We ran r2SCAN+U on F<sub>2</sub>MnNiO<sub>2</sub> (space group P2/c) and found that its bulk modulus is 155 GPa.